{"formula": "K2Np3O8(SeO3)2", "sg": "P-1", "xc": "r2SCAN+U", "average volume per atom [Å3/atom]": 17.0}
{"formula": "Li3NiS8", "sg": "R-3", "xc": "r²SCAN", "average volume per atom [Å3/atom]": 16.7}
{"formula": "CdZn3Se3Te", "sg": "Cm", "case": "-1.5% uniaxial strain along [001]", "xc": "MACE-MPA-0 (machine-learned potential)", "average volume per atom [Å3/atom]": 26.6}
{"formula": "Y3Ru2Sn", "sg": "P4/mmm", "xc": "HSE", "average volume per atom [Å3/atom]": 21.6}